[Hartree-Fock] Mg2Pb6Te5SSe2 (P1) (remark: doubtful: it includes the strain energy of another functional's geometry): mixing enthalpy with respect to Cm MgPb₃S₃Se and Cm MgPb₃Te₃Se = -0.700 meV per atom